- SrCaMgSe3 (strontium calcium magnesium selenide) (C2/c): r²SCAN+D3(BJ)-ATM unit-cell volume 612.0 Å³, number of formula units Z 4, volume per atom 25.50 Å³
- ilmenite-type zinc metatitanate: GGA-PBEsol cell volume (hexagonal axes) 307.1 Å³, number of atoms in the cell 30
- CsIBr6 (R-3m): r²SCAN unit cell volume (hexagonal axes, 24 atoms) 916.5 Å³
- antimony(III) telluride (R-3m): PBE+D3(BJ) unit cell volume (hexagonal axes, Z = 3) 472.1 Å³
- Ce2NiB10 (cerium nickel boride) (Pbam): r²SCAN conventional cell volume 260.5 Å³, number of atoms in the cell 26
- Ca3PI3 (Pmm2): PET-MAD-S 1.6+D3(BJ) (machine-learned potential) volume of the unit cell 272.4 Å³, number of atoms in the cell 7
- Cu6InGe (copper indium germanide) (P4/mmm): HISS cell volume V 106.9 Å³, number of formula units Z 1
- Mg-Zr-Pd-Al compound MgZrPdAl (F-43m): GGA-PBEsol volume of the conventional unit cell 280.6 Å³, number of atoms in the cell 16, volume per atom 17.54 Å³
- Y-Mg-In compound YMg5In6 (Immm): r²SCAN cell volume 557.8 Å³, number of atoms in the cell 24
- Ti-W-Ru compound TiW15Ru48 (Fmm2): r²SCAN unit cell volume 3597 Å³, number of formula units Z 4
- Rb-Pb-Bi compound RbPbBi (Imm2): r²SCAN+rVV10 unit-cell volume 447.2 Å³, number of atoms in the cell 12
- KMgInS3 (potassium magnesium indium sulfide) (Cmcm): vdW-DF3-opt2 cell volume V 591.8 Å³, number of formula units Z 4
- MgGe2Se5 (P21): r²SCAN+rVV10 unit cell volume (64 atoms) 1642 Å³, volume per atom 25.66 Å³
- CaGa2C2 (P2/m): WC volume of the conventional unit cell (Z = 1) 73.15 Å³
- PtHg2 (P4/mmm): LDA volume of the conventional unit cell (3 atoms) 63.42 Å³
- TiCF7 (P-1): r²SCAN+U+rVV10 unit cell volume (Z = 2) 240.8 Å³
- MoNiP8 (molybdenum nickel phosphide) (P-31c): r²SCAN cell volume (Z = 2) 295.0 Å³
- Ag2GeS3 (Cmc21): PBE0 volume of the conventional unit cell (Z = 4) 543.8 Å³
- AgCu2Br4 (silver copper bromide) (P-42m): GGA-PBEsol unit-cell volume 181.0 Å³, number of formula units Z 1, volume per atom 25.86 Å³
- Lu-Os compound Lu2Os (I4/mmm): r²SCAN unit cell volume 138.6 Å³, number of formula units Z 2
- HgZnTe2 (mercury zinc telluride) (P-4m2): PET-OMat-S (machine-learned potential) volume of the unit cell 132.2 Å³, number of formula units Z 1
- indium(III) oxide (R3m): PET-OMat-S (machine-learned potential) conventional cell volume (hexagonal axes) 209.5 Å³, number of formula units Z 3, volume per atom 13.97 Å³
- BaCdMgTe3 (barium cadmium magnesium telluride) (Cmcm): GGA-PBEsol unit cell volume 748.5 Å³, number of formula units Z 4
- CaPdF6 (calcium palladium fluoride) (R-3): PW91 unit cell volume (hexagonal axes) 371.9 Å³, number of formula units Z 3, volume per atom 15.49 Å³